DFT results

According to DFT-HSE06, ZrPd2In in P4/mmm, No. 123 has a cell volume V of 73.65 Å³ and a number of atoms in the cell of 4.
At the DFT-PBEsol level, Sn2Cd3S2Te3 in R-3m, No. 166 shows a cell volume V (hexagonal axes, Z = 3) of 763.5 Å³.
At the DFT-PBEsol level, Na4AgI5 in Immm, No. 71 shows a cell volume V of 627.5 Å³, a number of formula units Z of 2 and a volume per atom of 31.38 Å³.
At the DFT-PBEsol level, CuAsSe4 in I-4 shows a cell volume V (12 atoms) of 288.4 Å³ and a volume per atom of 24.03 Å³.
According to DFT-HSE06, Sc2GeO5 in Cmc21 has a cell volume V (32 atoms) of 385.7 Å³.
According to MACE-MPA-0 (machine-learned potential), V2Sn in I4/mmm has a cell volume V of 96.25 Å³ and a number of atoms in the cell of 6.
According to Tersoff (force field), Ge3Si in R-3m, No. 166 has a cell volume V (hexagonal axes) of 526.6 Å³ and a number of formula units Z of 6.
According to DFT-HSE06, Ti3ReAu2 in P4/mmm, No. 123 has a cell volume V of 98.27 Å³, a number of atoms in the cell of 6 and a volume per atom of 16.38 Å³.
According to DFT-r2SCAN, La3Cu5 in R-3m, No. 166 has a cell volume V (hexagonal axes, 48 atoms) of 1063 Å³.
According to r²SCAN+rVV10, RbTiF4 in Pmma has a cell volume V of 189.2 Å³, a number of formula units Z of 2 and a volume per atom of 15.77 Å³.
According to MACE-MPA-0 (machine-learned potential), BaCaNi2Si2 in P4mm has a cell volume V of 137.5 Å³ and a number of formula units Z of 1.
According to DFT-PBEsol, Au7Cu2In2 in Immm, No. 71 has a cell volume V of 382.7 Å³, a number of atoms in the cell of 22 and a volume per atom of 17.40 Å³.
At the PET-OMat-S (machine-learned potential) level, CrMoIr8 in P4/m shows a cell volume V (10 atoms) of 143.2 Å³ and a volume per atom of 14.32 Å³.
At the DFT-r2SCAN level, PrNiHg in P-62m, No. 189 shows a cell volume V (9 atoms) of 191.2 Å³.
According to DFT-PBEsol, Ag2SiS3 in Cc, No. 9 has a cell volume V of 490.7 Å³ and a number of atoms in the cell of 24.
At the EAM (force field) level, AgAl8 in I4/mmm, No. 139 shows a cell volume V (Z = 2) of 299.7 Å³ and a volume per atom of 16.65 Å³.